Calculated properties

We ran r²SCAN on La2TiRh3As4 in P-4m2 and found that its N_5d(E_F) of La in states/(eV·La atom) is 0.23, its N_4f(E_F) of La in states/(eV·La atom) is 0.043, its N_3d(E_F) of Ti in states/(eV·Ti atom) is 0.61, its N_4d(E_F) of Rh in states/(eV·Rh atom) is 0.32, its N_4s(E_F) of As in states/(eV·As atom) is 0.030 and its N_4p(E_F) of As in states/(eV·As atom) is 0.12. When NiGa2 in I4/mmm is calculated with r²SCAN, the N_3d(E_F) of Ni in states/(eV·Ni atom) is 0.39, the N_4s(E_F) of Ga in states/(eV·Ga atom) is 0.044 and the N_4p(E_F) of Ga in states/(eV·Ga atom) is 0.27. We ran r²SCAN on Sr2CuGa7 in P-4m2 and found that its N_4d(E_F) of Sr in states/(eV·Sr atom) is 0.25, its N_3d(E_F) of Cu in states/(eV·Cu atom) is 0.11, its N_4s(E_F) of Ga in states/(eV·Ga atom) is 0.034 and its N_4p(E_F) of Ga in states/(eV·Ga atom) is 0.24. We ran r²SCAN on La2Au2Sn in Immm and found that its N_5d(E_F) of La in states/(eV·La atom) is 1.30, its N_4f(E_F) of La in states/(eV·La atom) is 0.11, its N_5d(E_F) of Au in states/(eV·Au atom) is 0.062, its N_5s(E_F) of Sn in states/(eV·Sn atom) is 0.054 and its N_5p(E_F) of Sn in states/(eV·Sn atom) is 0.33. When ScNi2Pd in P4/mmm is calculated with r²SCAN, the N_3d(E_F) of Sc in states/(eV·Sc atom) is 0.26, the N_3d(E_F) of Ni in states/(eV·Ni atom) is 1.08 and the N_4d(E_F) of Pd in states/(eV·Pd atom) is 0.34. We ran r²SCAN on Cu2SnP in Pmmn and found that its N_3d(E_F) of Cu in states/(eV·Cu atom) is 0.17, its N_5s(E_F) of Sn in states/(eV·Sn atom) is 0.13, its N_5p(E_F) of Sn in states/(eV·Sn atom) is 0.41 and its N_3p(E_F) of P in states/(eV·P atom) is 0.60. We ran r²SCAN on Hf2CuAl3 in R-3m and found that its N_5d(E_F) of Hf in states/(eV·Hf atom) is 1.20, its N_3d(E_F) of Cu in states/(eV·Cu atom) is 0.13 and its N_3p(E_F) of Al in states/(eV·Al atom) is 0.19. When B2 TmIr is calculated with r²SCAN, the N_5d(E_F) of Tm in states/(eV·Tm atom) is 0.13 and the N_5d(E_F) of Ir in states/(eV·Ir atom) is 0.44. When CaLa2YTe4 in P2/m is calculated with r²SCAN+rVV10, the N_3d(E_F) of Ca in states/(eV·Ca atom) is 0.25, the N_5d(E_F) of La in states/(eV·La atom) is 1.08, the N_4f(E_F) of La in states/(eV·La atom) is 0.20, the N_4d(E_F) of Y in states/(eV·Y atom) is 0.82, the N_5s(E_F) of Te in states/(eV·Te atom) is 0.004 and the N_5p(E_F) of Te in states/(eV·Te atom) is 0.071. We ran r²SCAN on Sr2Pd4InGa3 in P-4m2 and found that its N_4d(E_F) of Sr in states/(eV·Sr atom) is 0.43, its N_4d(E_F) of Pd in states/(eV·Pd atom) is 0.25, its N_5s(E_F) of In in states/(eV·In atom) is 0.067, its N_5p(E_F) of In in states/(eV·In atom) is 0.63, its N_4s(E_F) of Ga in states/(eV·Ga atom) is 0.083 and its N_4p(E_F) of Ga in states/(eV·Ga atom) is 0.57. When La3IrAu in P-1 is calculated with r²SCAN, the N_5d(E_F) of La in states/(eV·La atom) is 0.81, the N_4f(E_F) of La in states/(eV·La atom) is 0.092, the N_5d(E_F) of Ir in states/(eV·Ir atom) is 0.16 and the N_5d(E_F) of Au in states/(eV·Au atom) is 0.059. We ran r²SCAN on Y2IrPtGa4 in Amm2 and found that its N_4d(E_F) of Y in states/(eV·Y atom) is 0.67, its N_5d(E_F) of Ir in states/(eV·Ir atom) is 0.48, its N_5d(E_F) of Pt in states/(eV·Pt atom) is 0.21, its N_4s(E_F) of Ga in states/(eV·Ga atom) is 0.034 and its N_4p(E_F) of Ga in states/(eV·Ga atom) is 0.33.